[PET-OMat-S (machine-learned potential)] Ga4Cd [C2/m]: unit-cell volume (10 atoms) = 209.7 Å³
[GFN1-xTB (tight binding)] hexagonal WMoS₂Se₂ [P-6m2, No. 187]: unit-cell volume = 109.2 Å³, number of formula units Z = 1
[DFT-r2SCAN] tetragonal Ta₂Mn [I4/mmm, No. 139]: unit-cell volume = 92.94 Å³, number of atoms in the cell = 6
[DFT-r2SCAN] BaY4In5 [P4/mmm]: unit-cell volume (Z = 1) = 285.5 Å³, volume per atom = 28.55 Å³
[DFT-r2SCAN] hexagonal LiZr₂S₃ [P6₃/mmc, No. 194]: unit-cell volume = 212.0 Å³, number of atoms in the cell = 12
[r²SCAN+rVV10] PdAu [R-3m]: unit-cell volume (hexagonal axes, 6 atoms) = 96.29 Å³
[DFT-r2SCAN] fluorite TiO₂: unit-cell volume (Z = 4) = 110.8 Å³
[DFT-r2SCAN] monoclinic Mn₂RhSe₄ [Cm, No. 8]: unit-cell volume = 281.4 Å³, number of atoms in the cell = 14, volume per atom = 20.10 Å³
[DFT-r2SCAN] orthorhombic La₂PtGe₆ [Amm2, No. 38]: unit-cell volume = 398.9 Å³, number of formula units Z = 2
[MS-PBEl] tetragonal SrRu₂GeP [I4mm, No. 107]: unit-cell volume = 185.3 Å³, number of formula units Z = 2, volume per atom = 18.53 Å³
[DFT-r2SCAN] Hf6PtC4 [Cmcm]: unit-cell volume = 641.5 Å³, number of formula units Z = 4
[MACE-MPA-0 (machine-learned potential)] TlSe-type InGaTe2 [I4/mcm]: unit-cell volume = 502.6 Å³, number of atoms in the cell = 16